DFT results

- MgPd14Sn (space group P4/mmm, No. 123): r2SCAN meta-GGA ρλ along the worst axis 11.9 ×10⁻¹⁶ Ω m²
- BaLa2TiO5 (space group Immm, No. 71): r2SCAN+U plasma energy ħω_p 0.31 eV, rms electron group velocity at EF 1.49 ×10⁵ m/s, product of electrical resistivity ρ and carrier mean free path λ 801 ×10⁻¹⁶ Ω m², smallest principal plasma frequency 0.22 eV, ωp,max 0.40 eV, best-axis ρλ 535 ×10⁻¹⁶ Ω m²
- β-silicon nitride (space group P6_3/m, No. 176), Si-site Sn (SnSi): r2SCAN meta-GGA metastable (0/−) charge transition level above the VBM 4.46 eV, metastable (−/2−) charge transition level above the VBM 2.65 eV
- Tl3Ce2USe6 (space group C2/m): r2SCAN+rVV10 mean atomic volume 30.7 Å³/atom
- Cs2KGdF6 (space group I4/m, No. 87): r2SCAN meta-GGA mean atomic volume 21.4 Å³/atom
- Ba2AuGaP (space group P2_1/m, No. 11): r2SCAN+rVV10 nearest-neighbour Ga–P distance 2.39 Å, nearest-neighbour Au–Ga distance 2.58 Å, nearest-neighbour Ba–Ga distance 3.21 Å, nearest-neighbour Ba–P distance 3.23 Å
- MnCoSb (space group Fm-3m): r2SCAN meta-GGA second-order elastic constant C11 194 GPa, second-order elastic constant C12 54.3 GPa, second-order elastic constant C44 68.3 GPa
- La2Ru2Sn (space group C2/c, No. 15): r2SCAN meta-GGA Ru quadrupolar coupling magnitude 10.9 MHz, max. NQR freq. (Ru) 2.93 MHz, Sn-site Vzz -9.44 ×10²¹ V/m², asymmetry parameter of the electric field gradient at Sn 0.11
- RbHgF (space group P4/nmm, No. 129): r2SCAN+rVV10 energy above the convex hull 102 meV atom⁻¹, E_coh 2.66 eV/atom, crystallographic density Dx 6.73 g/cc, formation energy per atom including spin-orbit coupling -1.824 eV/atom
- ordered Ba0.5Sr0.5LaZn2Si2 (space group C2/m, No. 12): r2SCAN+SOC average DOS within approximately ±0.4 eV of the Fermi level 0.398 states/eV per atom
- chalcopyrite-type zinc silicon phosphide, Zn-site Pd (PdZn), 1 of 8 replaced: r2SCAN+D3(BJ) calculated maximum bandgap in the neighbourhood of the Fermi energy 1.050 eV, calculated energy gap between occupied and unoccupied states 0.000 eV [measured: undoped ZnSiP2 (chalcopyrite, I-42d): band gap 2.05 eV (single crystal, 298 K, approximate value)]
- lithium iron arsenide (space group I-4m2, No. 119): r2SCAN meta-GGA shear modulus μ 38 GPa, Young's modulus 94 GPa
- ruthenium(VIII) oxide (space group C2/c, No. 15): BEEF-vdW lowest optical-branch frequency at the BZ center (negative for an imaginary mode) 35.83 cm-1
- Sc5AgZn4 (space group P4/mmm, No. 123): r2SCAN meta-GGA mean Bader atomic volume of scandium 12.3 Å³, mean Bader atomic volume of silver 27.4 Å³, mean Bader atomic volume of zinc 24.7 Å³
- Mg2Zn3Sn (space group P6_3/mmc, No. 194): r2SCAN meta-GGA unscreened free-carrier plasma energy ħω_p 5.88 eV, unscreened plasma energy (minimum over polarisation directions) 4.71 eV, energy of the lowest plasmon mode 12.21 eV, localized surface plasmon resonance quality factor −ε1/ε2 at 633 nm 0.52, solar absorptance of an opaque sample 30 %, visible light transmittance of a 10 nm film 13 %
- CaMnTeO6 (space group P312, No. 149), temperature: 300: Boltzmann equation in PET-OMat, on a structure that the potential relaxed and DFT didn't relative coherence contribution to the lattice thermal conductivity at room temperature (BTE, machine-learned potential) 2.13 %, four-phonon scattering rate normalized to the total rate for heat-carrying phonons at room temperature (BTE with MLP force constants) 3.9 %, phonon mean free path at 50% cumulative lattice thermal conductivity at room temperature (BTE, machine-learning potential) 29.4 nm, MLIP lattice thermal conductivity in the a direction at room temperature from the phonon BTE 10.82 W/(m K), BTE-calculated LTC along the b axis at room temperature using a machine-learning force field (MLFF) 10.82 W/(m K), c-axis phonon thermal conductivity κph at room temperature (Boltzmann transport equation, MLFF) 3.95 W/(m K)